Calculated properties

DFT-r2SCAN run on BeAgAuSiS4 (I-4, #82) finished: volume of the conventional unit cell (Z = 2) = 303.0 Å³, volume per atom = 18.93 Å³
DFT-HSE06 run on Ta2NbRh (P4/mmm, #123) finished: volume of the conventional unit cell = 66.46 Å³, number of atoms in the cell = 4
DFT-r2SCAN run on Pd4InSb12 (Im-3, #204) finished: volume of the conventional unit cell (Z = 2) = 870.1 Å³
r2SCAN+rVV10 run on Sr6As2PCl3 (C2/m) finished: volume of the conventional unit cell (Z = 2) = 726.0 Å³, volume per atom = 30.25 Å³